First-principles data

crystal & space group & case & method & remark & result \\
\hline
TiGe2O6 & C2/c & - & r2SCAN meta-GGA & - & Ti-site V$_{zz}$ -2.68 ×10²¹ V/m²; Ti-site field-gradient asymmetry parameter 0.72; absolute value of eQV_zz/h at the titanium nucleus 16.0 MHz; highest NQR transition frequency for Ti 3.24 MHz; Ge-site V$_{zz}$ 3.01 ×10²¹ V/m²; Ge-site field-gradient asymmetry parameter 0.48 \\
CdIn$_2$CrCl$_6$ & I4/m & - & r²SCAN+U+rVV10 & - & m$_e$* 1.20 m₀ \\
Sr2Ir(OH)8 & P21/c & 193Ir Mössbauer spectrum & r2SCAN meta-GGA & - & chemical isomer shift of Ir relative to iridium metal -1.08 mm/s \\
Sr7Sn23Sb2O32 & P1 & - & HSE06 hybrid DFT & - & mean atomic volume 19.0 Å3/atom \\
VRhGa & P$\bar{6}$2m & - & r²SCAN + spin-orbit coupling & - & local orbital moment on V for spin quantisation along the c axis -0.013 μB; orbital moment of V for a-axis magnetisation -0.006 μB \\
RuSe2 & P42/mnm & - & HSE06 hybrid DFT & doubtful: the average over energy may be far from the value at the Fermi level itself, and can even change the other way & density of states N(E) averaged over approximately E$_F$ ± 0.2 eV 0.299 states/eV per atom \\
Ta$_5$B$_6$ & Cmmm & - & r2SCAN meta-GGA & - & average phonon frequency of the Ta atoms 173 cm⁻¹; average phonon frequency of the B atoms 592 cm⁻¹ \\
α-quartz SiO2 & P3221 & B on Si's site next to Zr on Si's site & r2SCAN meta-GGA & the host may rearrange around B_Si–Zr_Si(+1) & E$_{bind}$ ((B$_\text{Si}$–Zr$_\text{Si}$)$^{•}$ formed from B$_\text{Si}^{•}$ + Zr$_\text{Si}^{×}$, > 0 is attractive) 0.44 eV \\
Sr$_3$Al$_2$HfO$_9$ & P$\bar{3}$m1 & - & r2SCAN meta-GGA & - & interband imaginary permittivity ε″ at 3 eV 0.34; interband imaginary permittivity ε″ at 5 eV 0.01 \\
RbPo & Pbam & - & r²SCAN + spin-orbit coupling & - & valence-band spin splitting 0.00 meV; spin-splitting parameter α of the valence band 0.00 eV Å; conduction-band spin splitting 0.00 meV; SOC-induced spin-splitting parameter α (conduction band) 0.00 eV Å \\
CaAl$_2$I$_8$ & C2/m & - & r²SCAN+rVV10 & - & 3p-projected electron count per Al site in the occupied bands 1.8; 5p-projected electron count per I site in the occupied bands 5.3; DOS-weighted average of E − E$_{VBM}$ over occupied I 5p states -1.45 eV \\
Y$_2$NiRh$_3$ & P6$_3$/mmc & - & r2SCAN meta-GGA & - & mean atomic volume 17.1 Å3/atom \\